DFT results

Within r²SCAN+rVV10, a BaO(100) [Fm3̄m]/Si₃N₄(101̄0) [P6₃/m] stack is found to have a separation work of 2.57 J/m² and a minimum interfacial distance of 1.64 angstrom.

TiO(SO4) (space group Pnma) was studied in GW (G₀W₀@r²SCAN), where its computed min. direct gap equals 4.40 eV, its QP renormalization factor Z_VBM equals 0.73 and its quasiparticle weight at the conduction band minimum equals 0.73.